r²SCAN+rVV10 gives Sr₃SbI₃ in Pm3̄m a unit cell volume (Z = 1) of 292.5 Å³ and a volume per atom of 41.78 Å³.

r2SCAN predicts that RhKSe₂ in R3m has a cell volume V (hexagonal axes) of 276.0 Å³ and a number of atoms in the cell of 12.

PBEsol predicts that Sr₂P in Fd3̄m has a unit-cell volume of 1931 Å³ and a number of atoms in the cell of 48.

r2SCAN predicts that Al₂Ba₃Ge₃ in Pnma has a cell volume of 945.3 Å³, a number of atoms in the cell of 32 and a volume per atom of 29.54 Å³.

LDA gives tantalum pentoxide in Pmm2 a cell volume (Z = 2) of 170.1 Å³.

LDA predicts that NiMoTi in I4mm has a volume of the conventional unit cell of 79.82 Å³ and a number of formula units Z of 2.

r2SCAN predicts that Sn₂AgNi₂ in P3m1 has a cell volume V of 84.78 Å³ and a number of formula units Z of 1.

r2SCAN predicts that Al₂PtTi₆ in P6̄2m has a volume of the unit cell of 151.3 Å³ and a number of formula units Z of 1.

r2SCAN gives AgTlS in Pnma a unit cell volume (Z = 4) of 291.8 Å³.

PBEsol gives 4H-zinc sulfide a volume of the conventional unit cell (Z = 4) of 153.7 Å³.

r²SCAN+U predicts that W₂MgO₆ in Pmn2₁ has a unit cell volume of 208.3 Å³ and a number of formula units Z of 2.

r2SCAN predicts that NiCuO₃ in P2₁/m has a cell volume V (10 atoms) of 100.5 Å³.

r²SCAN0 gives corundum (alumina) a unit cell volume (hexagonal axes, Z = 6) of 249.6 Å³.

r2SCAN gives sodium hexafluorotantalate in P4₂/mcm a cell volume V of 218.8 Å³ and a number of formula units Z of 2.

r2SCAN gives In₃Zn₃Sc₂ in Pm a volume of the unit cell of 155.2 Å³ and a number of atoms in the cell of 8.

PBE+U gives CrSr₂OF₆ in Cc a unit cell volume of 552.8 Å³ and a number of formula units Z of 4.

PBEsol predicts that AlCo₃Ti₂ in R3̄m has a unit cell volume (hexagonal axes, 18 atoms) of 223.6 Å³.

r2SCAN predicts that Ga₂La₅Si in I4/mcm has a cell volume of 936.3 Å³ and a number of formula units Z of 4.

r²SCAN+rVV10 predicts that terbium pyrogermanate in P1 has a cell volume of 277.4 Å³ and a number of atoms in the cell of 22.

SevenNet-0 (machine-learned potential) predicts that Zn2GeO4 in Cmmm has a volume of the unit cell of 152.9 Å³ and a number of atoms in the cell of 14.

SevenNet-0 (machine-learned potential) gives InAl₃O₆ in C2/m a unit cell volume of 406.6 Å³ and a number of formula units Z of 4.

HSE06 gives FeKO₆Cl in P312 a cell volume V of 113.9 Å³ and a number of formula units Z of 1.

r2SCAN gives AgPdSr₃ in P2₁/c a conventional cell volume (20 atoms) of 694.6 Å³ and a volume per atom of 34.73 Å³.

PET-OMat-S (machine-learned potential) predicts that lithium cobalt oxide in P6₃mc has a conventional cell volume (8 atoms) of 65.66 Å³.